r²SCAN+rVV10 shifted to the HSE06 gap run on CdSnSBr2 in Cmcm finished: a-axis refractive index at 589 nm = 2.55, refractive index n_b at 589 nm = 2.49, refractive index at 589 nm for light polarized along c = 2.57